{"formula": "YTcGeSi", "sg": "Cmcm", "xc": "PET-OMAD, quasi-harmonic to first order, at constant pressure (on a structure that the potential relaxed and DFT didn't)", "heat capacity at constant pressure at 300 K by a learned potential [J/(mol K)]": 92.0}